Cs2MnWN4(001) surface [Cm, no. 8]; r²SCAN (remark: perhaps lowered by a distortion); surface energy: 0.49 J/m2
ErPdHg(10-11) surface [P-62m, no. 189]; r²SCAN; surface energy: 1.14 J/m2
omega-phase Zr(10-10) surface, terminated by half a plane of Zr over Zr; r²SCAN; surface energy: 2.00 J/m2; vs lab value: Zr (α (hcp), P63/mmc): mean surface energy 1.9 J/m²
Ca3In2As4(010) surface [Pnnm, no. 58], terminated by Ca over As; r2SCAN+rVV10; surface energy: 0.86 J/m2
In7RhSe20 [P1], (010) surface; r2SCAN+rVV10; surface energy: 0.17 J/m2
FeIn3O6(111) surface [Ia-3, no. 206]; r2SCAN+U; surface energy: 0.97 J/m2
Cs2GeSe3 [C2/m], (11-2) surface; r2SCAN+rVV10; surface energy: 0.27 J/m2
LiMgN(211) surface [F-43m, no. 216]; r²SCAN; surface energy: 1.65 J/m2
Pt5TlSi [P4/mmm], (113) surface; r²SCAN; surface energy: 1.47 J/m2
CrAl(110) surface [Imma, no. 74], 6.1 Å thick film; r²SCAN (remark: doubtful: it includes the strain energy of another functional's geometry); surface energy: 1.80 J/m2
ZrCoSi(101) surface [Pnma, no. 62]; r²SCAN; surface energy: 1.95 J/m2
Ba5Mg2(110) surface [Ibam, no. 72], terminated by Ba over Mg; r²SCAN; surface energy: 0.36 J/m2